First-principles data

BeGa2GeAs4 in I-42m
functional: r2SCAN+rVV10
cell volume: 336.6 Å³
number of formula units Z: 2
volume per atom: 21.04 Å³

GeZrO3 in Amm2
functional: MACE-MPA-0 (machine-learned potential)
cell volume: 147.7 Å³
number of atoms in the cell: 10

SrRuO3 (monostrontium ruthenate) in Cmcm
functional: GGA-PBEsol
cell volume (20 atoms): 236.7 Å³

Fe2GaSi in Fm-3m
functional: r²SCAN
cell volume: 176.5 Å³
number of formula units Z: 4

C5H4O3 in P21/c
functional: rVV10
cell volume (48 atoms): 461.0 Å³
volume per atom: 9.604 Å³

Cs4HClBr2 in P2/m
functional: r²SCAN
cell volume: 351.3 Å³
number of atoms in the cell: 8

HfZrW4 in F-43m
functional: mBEEF
cell volume: 426.7 Å³
number of formula units Z: 4

HfZr2C3 in P3m1
functional: SevenNet-l3i5 (machine-learned potential)
cell volume (6 atoms): 98.82 Å³
volume per atom: 16.47 Å³

LaGdO2S in P3m1
functional: MACE-MPA-0 (machine-learned potential)
cell volume (5 atoms): 93.19 Å³

Sc2AlP3 in C222
functional: GGA-PBEsol
cell volume: 569.4 Å³
number of formula units Z: 4
volume per atom: 23.72 Å³

MoCo2NiSi5 in Cm
functional: GGA-PBEsol
cell volume: 236.4 Å³
number of formula units Z: 2

Sn2Si in P3m1
functional: GGA-PBE
cell volume (12 atoms): 367.9 Å³
volume per atom: 30.66 Å³

Ag4BrClI2 in I4mm
functional: PBE+D3(BJ)
cell volume: 429.2 Å³
number of formula units Z: 2

HfCo5 in F-43m
functional: r²SCAN
cell volume: 299.5 Å³
number of formula units Z: 4

BaNa2S2 in P-3m1
functional: MACE-MPA-0 (machine-learned potential)
cell volume: 138.6 Å³
number of formula units Z: 1
volume per atom: 27.71 Å³

BiVO2(SeO3)2 in P21/c
functional: r2SCAN+D3
cell volume (Z = 8): 1306 Å³